K3LaEr2Se6 (C2/m) | r2SCAN+rVV10 | volume per atom: 29.2 Å³ per atom
Sr2CaO3 (P-3m1), +1% biaxial strain in the (0001) plane | QSGW | calculated electronic band gap: 6.70 eV
ScInSe2 (R3m), In on Sc's site, in the growth that favours it most | r2SCAN+rVV10 with HSE06 band edges (remark: further charges may be stable) | E$_f$(q = 0, E$_F$ = E$_{VBM}$): 0.48 eV
LiBO2 (I-42d), N on O's site, in the growth that favours it most | r2SCAN with HSE06 band edges | E$_f$(q = +3, E$_F$ = E$_{VBM}$): 0.07 eV | E$_f$(q = +2, E$_F$ = E$_{VBM}$): -0.35 eV | E$_f$(q = +1, E$_F$ = E$_{VBM}$): 1.04 eV | E$_f$(q = 0, E$_F$ = E$_{VBM}$): 2.70 eV | E$_f$(q = -1, E$_F$ = E$_{VBM}$): 6.15 eV
HgMnF2 (R-3m) | r2SCAN+U+rVV10 | orbital-resolved DOS at E$_F$ for Hg 5d (eV⁻¹ per Hg atom): 0.00 | orbital-resolved DOS at E$_F$ for Mn 3d (eV⁻¹ per Mn atom): 0.00 | orbital-resolved DOS at E$_F$ for F 2p (eV⁻¹ per F atom): 0.00
tetragonal FePt$_{12}$Cu$_3$ (P4/mmm) | DFT (r2SCAN) | bulk modulus: 245 GPa
LaFeGe2 (P-1) | DFT (r2SCAN) | elastic tensor component C$_{11}$: 141 GPa | elastic tensor component C$_{12}$: 57.6 GPa | elastic tensor component C$_{13}$: 54.0 GPa | elastic tensor component C$_{22}$: 141 GPa | elastic tensor component C$_{23}$: 62.5 GPa | elastic tensor component C$_{33}$: 135 GPa
monoclinic MgZnTe$_2$ (Cm) | r2SCAN+rVV10 | ΔE$_{hull}$: 23 meV atom⁻¹ | E$_{coh}$: 2.89 eV/atom | density: 4.66 g/cm3 | formation energy per atom including spin-orbit coupling: -0.749 eV/atom
hexagonal Sr$_2$AuGa$_3$ (P$\bar{6}$m2) | DFT (PBEsol) | out-of-plane (c-axis) ρλ product: 13.47 10⁻¹⁶ Ω m²
amorphous Zn55Sn45 oxide | r2SCAN+rVV10 (remark: a learned potential made the glass) | glass-limit thermal conductivity at room temperature from Cahill's formula: 0.96 W/m·K | high-temperature minimum thermal conductivity (Cahill model): 1.1 W/m·K | longitudinal speed of sound: 5.12 km/s | transverse sound velocity: 2.58 km/s
Sc6Ni2Ag (Immm) | DFT (r2SCAN) | ΔE$_f$: -0.28 eV/atom
TaFeIr2 (P4/mmm) | DFT (r2SCAN) | L*: 79 | a* (CIELAB colour): -1 | b* (CIELAB color): -3 | chroma in the CIE L*a*b* colour space: 4
rutile (titanium dioxide), oxygen vacancy (Vac$_\text{O}$) diffusion, ion charge: -2, path: the easiest | r2SCAN on a learned potential's paths | migration energy barrier: 1.08 eV
monoclinic LiTlTc$_2$O$_8$ (C2/m) | DFT (r2SCAN) | EFG tensor eigenvalue V$_{zz}$ for Li: -0.048 ×10²¹ V/m² | Li-site field-gradient asymmetry parameter: 0.31 | magnitude of C$_Q$(Li): 0.047 MHz | Li NQR frequency ν$_{NQR}$ (highest line): 0.024 MHz | EFG tensor eigenvalue V$_{zz}$ for Tl: -10.8 ×10²¹ V/m² | Tl-site field-gradient asymmetry parameter: 0.11
GaAl2N3 (Cm), N vacancy, site 2a at 0.85 0 0.82 | r2SCAN with HSE06 band edges (remark: further charges may be stable) | zero-phonon line for hole capture in charge state 0: 3.56 eV | relaxation energy for hole capture in charge state 0: 0.80 eV | mean phonon energy E$_{ph}$ for capture of a hole by the 0 charge state: 58 meV | Huang–Rhys factor S (lower bound, hole capture, q = 0): 13.7 | crossing-point barrier for nonradiative multiphonon hole capture by the center in charge state 0: 2.39 eV | peak emission energy E$_{em}$ for hole capture at charge 0 (if radiative): 2.76 eV
trigonal Ni$_2$Zn (P$\bar{3}$m1) | DFT (r2SCAN) | average Bader volume per Ni atom: 11.4 Å³ | average Bader volume per Zn atom: 10.7 Å³
tetragonal Cd$_2$TeSe (P$\bar{4}$m2), tellurium vacancy defect, growth conditions giving the lowest defect formation energy | r2SCAN+rVV10 with HSE06 band edges (remark: further charges may be stable) | defect formation energy at mid-gap: 1.41 eV
tetragonal Rh$_5$SnGe (P4/mmm), tin-119 Mössbauer spectra | DFT (r2SCAN) | isomer shift at Sn nuclei (CaSnO$_3$ or SnO$_2$ standard): 1.30 mm/s | quadrupole splitting ΔE$_Q$ of Sn: 0.20 mm/s | EFG tensor eigenvalue V$_{zz}$ for Sn: -2.45 ×10²¹ V/m² | Sn-site field-gradient asymmetry parameter: 0.00
Gd2B3C2 (Cmmm) | DFT (r2SCAN) (remark: metallic, and in good metals electrons carry most of the heat) | κ$_e$ at room temperature (Wiedemann–Franz, PBEsol): 22 W/m·K | Pugh ratio (K/G): 2.30 | longitudinal sound velocity: 5.78 km/s | shear-wave speed c$_s$: 3.03 km/s | Debye sound velocity v$_D$: 3.39 km/s | Θ$_D$: 436 K | minimum phonon thermal conductivity: 1.2 W/m·K
B27 titanium monosilicide, isolated Te solute atom | DFT (r2SCAN) (remark: it replaces Si) | ΔH$_{soln}$ (at solute saturation): 2.66 eV | solute-induced volume change: 10.8 Å³ per solute atom
P4/mbm RbAlF4(001) on R-3m MgCN2(01-12) | r2SCAN+rVV10 | ideal work of separation (W$_{sep}$): 0.17 J m⁻² | shortest interatomic distance across the interface: 3.25 angstrom | interface dipole: 0.17 eV
BiTeS (C2/m) | r2SCAN+rVV10 | density of states at the Fermi level with spin-orbit coupling: 0.07 per eV per atom
orthorhombic MnCr$_2$TaO$_8$ (Cmmm) | r2SCAN+U | hole effective mass along the c axis: 1.8 mₑ | hole effective mass along a: 4.3 mₑ | m*$_h$,b: 4.8 mₑ
monoclinic Cu$_5$V$_2$O$_{10}$ (P2$_1$/c) | DFT (r2SCAN) | ΔE$_{hull}$: 14 meV atom⁻¹ | E$_{coh}$: 4.85 eV/atom | density: 4.83 g/cm3 [experimental value: density 5 g/cm³ (stoiberite)]
CuSn2S4 (Fd-3m) | DFT (r2SCAN) | mean energy of the filled sulfur 3p states measured from the Fermi level: -4.24 eV
triclinic aluminum vanadate (AlVO$_4$) (P$\bar{1}$), aluminum vacancy defect, Wyckoff position 2i (0.46, 0.38, 0.71), at the chemical potential limit that most favours the defect | r2SCAN with HSE06 band edges (remark: further charges may be stable) | E$_f$(q = -3, E$_F$ = E$_{VBM}$): 11.34 eV
KLuO2 (R-3m), at 300 K | DFT (r2SCAN) | force from third-order IFCs as % of that from second-order IFCs at classical thermal displacements: 18 | percentage share of four-phonon interactions in the scattering of heat-conducting phonons: 8 | coherences' conductivity κ$_C$ as a percentage of total lattice thermal conductivity: 1
ν-samarium borate | DFT (r2SCAN) | Fröhlich electron-phonon coupling parameter for holes: 5.59 | mean longitudinal optical phonon energy: 59 meV
trigonal Nb$_3$Fe$_8$Sn (P3m1) | DFT (r2SCAN) | magnetic moment: 1.43 μ_B/atom
monoclinic Ca$_3$LaV$_4$O$_{12}$ (Pm) | r2SCAN+U | elastic tensor component C$_{11}$: 320 GPa | elastic tensor component C$_{12}$: 127 GPa | elastic tensor component C$_{13}$: 138 GPa | elastic tensor component C$_{22}$: 309 GPa | elastic tensor component C$_{23}$: 124 GPa | elastic tensor component C$_{33}$: 313 GPa
monoclinic Mg$_3$ZnO$_4$ (C2/m), pressure: 1.5 GPa | DFT (r2SCAN) | directionally averaged lattice thermal conductivity κ$_L$ at room temperature: 16.29 W/m·K | average lattice thermal conductivity of the isotopically pure crystal at room temperature: 17.06 W/m·K
CaLaRu2Si4 (Pm) | DFT (r2SCAN) | average Bader volume per Ca atom: 13.5 Å³ | average Bader volume per La atom: 21.3 Å³ | average Bader volume per Ru atom: 21.1 Å³ | average Bader volume per Si atom: 18.0 Å³